{"formula": "hexagonal MoSe₃ (molybdenum triselenide)", "sg": "P6₃22", "xc": "PET-MAD-S 1.6 (machine-learned potential)", "unit cell volume [Å³]": 178.9, "number of formula units Z": 2, "volume per atom [Å³]": 22.36}
{"formula": "Pt8Zr", "sg": "I4/mmm", "xc": "HSE06", "unit cell volume [Å³]": 280.2, "number of formula units Z": 2}
{"formula": "ferroelectric LiTaO3", "sg": "R3c", "xc": "WC", "unit-cell volume (hexagonal axes) [Å³]": 316.7, "number of atoms in the cell": 30}
{"formula": "InGa4N5", "sg": "I-4m2", "xc": "r2SCAN", "unit-cell volume [Å³]": 242.8, "number of formula units Z": 2}
{"formula": "tetragonal NbVPt₂", "sg": "P4/mmm", "xc": "MS-B86bl", "unit cell volume (4 atoms) [Å³]": 59.71}
{"formula": "PtRhNiAl3", "sg": "P3m1", "xc": "SevenNet-0 (machine-learned potential)", "unit cell volume (Z = 1) [Å³]": 81.28}
{"formula": "tetragonal PdFeCo₃Ni₃", "sg": "P4mm", "xc": "MACE-MPA-0 (machine-learned potential)", "unit cell volume [Å³]": 93.89, "number of formula units Z": 1, "volume per atom [Å³]": 11.74}
{"formula": "trigonal TiO₂ (titanium(IV) oxide)", "sg": "P3₁21", "xc": "GFN1-xTB (tight binding)", "cell volume [Å³]": 153.2, "number of formula units Z": 3, "volume per atom [Å³]": 17.02}
{"formula": "hexagonal YScCu", "sg": "P6̄2m", "xc": "r2SCAN", "cell volume V (Z = 3) [Å³]": 200.8}
{"formula": "TiSi2C3", "sg": "P3m1", "xc": "MACE-MPA-0 (machine-learned potential)", "volume of the unit cell [Å³]": 68.43, "number of atoms in the cell": 6}
{"formula": "trigonal Ca₂PdAu₃Ga₂", "sg": "P3m1", "xc": "HSEsol+SOC", "unit cell volume (8 atoms) [Å³]": 157.4, "volume per atom [Å³]": 19.67}
{"formula": "orthorhombic Pt₅Cu₂Al₇", "sg": "Cmmm", "xc": "PET-OMat-S (machine-learned potential)", "conventional cell volume [Å³]": 401.8, "number of formula units Z": 2}
{"formula": "BaMgB8", "sg": "Pmn21", "xc": "PBE", "volume of the unit cell (20 atoms) [Å³]": 216.3}
{"formula": "hexagonal ScZnGa", "sg": "P6₃mc", "xc": "r2SCAN", "unit cell volume (Z = 2) [Å³]": 104.2, "volume per atom [Å³]": 17.36}
{"formula": "trigonal In₃AlN₃Sb", "sg": "P3m1", "xc": "PET-OMat-S (machine-learned potential)", "unit cell volume [Å³]": 151.0, "number of atoms in the cell": 8, "volume per atom [Å³]": 18.88}
{"formula": "monoclinic LaSc₃Te₆", "sg": "P2₁/c", "xc": "r²SCAN+rVV10", "cell volume V [Å³]": 2498, "number of formula units Z": 8}
{"formula": "orthorhombic NiPt₃Ge", "sg": "Pnma", "xc": "r2SCAN", "cell volume V (20 atoms) [Å³]": 289.4}
{"formula": "monoclinic Mg₃CuS₃Se", "sg": "Cm", "xc": "PET-MAD-S 1.6 (machine-learned potential)", "cell volume V [Å³]": 357.1, "number of atoms in the cell": 16}
{"formula": "tetragonal Hg₂Zn₅Se₇", "sg": "I4̄m2", "xc": "r2SCAN", "unit cell volume [Å³]": 686.8, "number of formula units Z": 2}
{"formula": "tetragonal ZrNiSi", "sg": "I4/mmm", "xc": "PBEsol", "volume of the conventional unit cell (Z = 4) [Å³]": 177.8}
{"formula": "monoclinic CoBi₂", "sg": "C2/m", "xc": "r²SCAN+rVV10", "cell volume [Å³]": 285.5, "number of formula units Z": 4}
{"formula": "cubic CaAgLaGa", "sg": "F4̄3m", "xc": "LAK", "cell volume V [Å³]": 440.8, "number of formula units Z": 4}
{"formula": "rhombohedral ordered Hg₀.₆Mg₀.₄Se", "sg": "R3m", "xc": "r2SCAN", "unit-cell volume (hexagonal axes, 30 atoms) [Å³]": 847.3}
{"formula": "orthorhombic Hf₃V₂N₅", "sg": "Immm", "xc": "MACE-MPA-0 (machine-learned potential)", "unit cell volume (20 atoms) [Å³]": 216.1}
{"formula": "1T-tantalum carbosulfide", "xc": "rVV10", "unit cell volume [Å³]": 81.99, "number of atoms in the cell": 5, "volume per atom [Å³]": 16.40}
{"formula": "orthorhombic SnAs₃", "sg": "Pnnm", "xc": "r2SCAN", "unit cell volume [Å³]": 448.2, "number of formula units Z": 4}
{"formula": "stannite CuZn₂InS₄", "xc": "HSE06", "volume of the unit cell (16 atoms) [Å³]": 331.7}
{"formula": "tetragonal K₂MgSnTe₄", "sg": "I4̄2m", "xc": "r2SCAN", "volume of the unit cell (16 atoms) [Å³]": 558.3, "volume per atom [Å³]": 34.90}
{"formula": "monoclinic Cs₂SrCaBr₆", "sg": "P2₁/c", "xc": "r²SCAN+rVV10", "conventional cell volume [Å³]": 758.4, "number of formula units Z": 2, "volume per atom [Å³]": 37.92}
{"formula": "monoclinic In₂GaAlN₄", "sg": "Pm", "xc": "PBE", "unit cell volume [Å³]": 107.5, "number of formula units Z": 1, "volume per atom [Å³]": 13.44}
{"formula": "cubic PbHfO3", "sg": "Pm-3m", "xc": "r2SCAN", "unit cell volume (Z = 1) [Å³]": 69.86, "volume per atom [Å³]": 13.97}
{"formula": "cubic LiLuAl₂", "sg": "F4̄3m", "xc": "r2SCAN", "conventional cell volume (Z = 4) [Å³]": 286.9, "volume per atom [Å³]": 17.93}